First-principles data

Au2In [Fd-3m]; WC (remark: doubtful); density of states within about 0.2 eV of the Fermi level 0.445 states/eV per atom